Computed values

Q: What does r2SCAN+rVV10 give for CsWS3 (Immm)?
A: The volume of the unit cell is 618.4 Å³ and the number of atoms in the cell is 20.

Q: What does PET-OMat-S (machine-learned potential) give for chalcopyrite AlCuTe2?
A: The volume of the unit cell is 447.7 Å³ and the number of atoms in the cell is 16.

Q: What does r2SCAN give for AuH3Mg3Pd2 (P-3m1)?
A: The volume of the unit cell (Z = 1) is 108.8 Å³.

Q: What does HSE06 give for AuY3Zn2 (P4/mmm)?
A: The volume of the unit cell is 138.4 Å³ and the number of formula units Z is 1.

Q: What does r2SCAN give for Fe6NiPd5 (Immm)?
A: The volume of the unit cell is 318.7 Å³ and the number of atoms in the cell is 24.

Q: What does r2SCAN+rVV10 give for BO2SeY (Cmc21)?
A: The volume of the unit cell is 383.0 Å³ and the number of formula units Z is 4.

Task: estimate the r2SCAN result for SnO2 (C2/m).
Answer: volume of the unit cell 229.9 Å³ and number of atoms in the cell 18

Task: estimate the PBEsol result for SbTeTh2 (R-3m).
Answer: volume of the unit cell (hexagonal axes, Z = 3) 369.4 Å³

Task: estimate the PBE result for C2Hf2NTi (P3m1).
Answer: volume of the unit cell 69.43 Å³ and number of atoms in the cell 6

Task: estimate the PBEsol result for F6InY (Fm-3m).
Answer: volume of the unit cell 605.1 Å³ and number of formula units Z 4

Task: estimate the PBEsol result for InGa2Sb3 (P3m1).
Answer: volume of the unit cell (Z = 2) 367.4 Å³

Task: estimate the r2SCAN result for alpha-NaFeO2-type HfN2Sr (R-3m).
Answer: volume of the unit cell (hexagonal axes, Z = 3) 171.0 Å³